[PBEsol] SrMgSeTe (R3m): hole mass (harmonic mean over directions) = 0.406 m_e, shear modulus (Hill average) = 24.55 GPa, Young's modulus (Hill average) = 62.68 GPa, elastic constant C11 = 74.85 GPa, elastic constant C12 = 32.45 GPa
[PBEsol] LaSe2 (C2/m): lowest optical phonon at the zone centre (negative if imaginary) = 55.05 cm⁻¹, mean electronic relative permittivity = 9.861, long-wavelength refractive index (mean over directions) = 3.140
[r2SCAN+rVV10] triclinic C10H12N2O3S (P-1): volume = 9.6 Å³ per atom
[r2SCAN+rVV10] SrCuAs(10-10) on top of PrOI(001): work of separation = 0.373 J/m², shortest distance across = 2.79 Å, interface dipole = 0.585 eV
[r2SCAN+rVV10] monoclinic V2NbS6 (C2/m): layer net moment = 2.65 μB per formula unit, layer thickness between outermost nuclei = 2.95 Å, layer strain when freed = 0.0 %, layer spacing in the crystal = 5.97 Å, shortest contact between layers = 3.52 Å
[r2SCAN] tetragonal Cu4Rh2La (I4/mmm): Curie temperature = 267 K, mean field temperature = 528 K, Curie Weiss temperature = 528 K, magnon bandwidth = 870 meV
[r2SCAN] Au3Zn5 (Cmmm): absorption of a small sphere in water (400 to 700 nm) = 13 μm²/μm³, absorption of a small sphere in water (700 to 1350 nm) = 1.9 μm²/μm³
[r2SCAN] BaP2O6 (P21/c): mean phonon frequency (Ba) = 97 cm-1, mean phonon frequency (P) = 631 cm-1, mean phonon frequency (O) = 515 cm-1
[r2SCAN+rVV10] monoclinic Np2NaCsCl8 (C2/m): magnetisation = 0.27 T
[MACE-MPA-0 (machine-learned potential)] tetragonal BiY2C2 (I4/mmm) (remark: without LO-TO splitting): highest zone-center phonon frequency = 508 cm⁻¹
[r2SCAN] orthorhombic Mg2BN2Cl (Pbca): field gradient Vzz (B) = -3.95 ×10²¹ V/m², field gradient's asymmetry (B) = 0.03, quadrupole coupling size (B) = 3.88 MHz, highest NQR line (B) = 1.94 MHz, field gradient Vzz (Cl) = -2.64 ×10²¹ V/m², field gradient's asymmetry (Cl) = 0.88
[r2SCAN] monoclinic ZrMg2O4 (C2/m): field gradient Vzz (Mg) = 1.23 ×10²¹ V/m², field gradient's asymmetry (Mg) = 0.98, quadrupole coupling size (Mg) = 5.90 MHz, highest NQR line (Mg) = 1.57 MHz, field gradient Vzz (Zr) = 13.7 ×10²¹ V/m², field gradient's asymmetry (Zr) = 0.58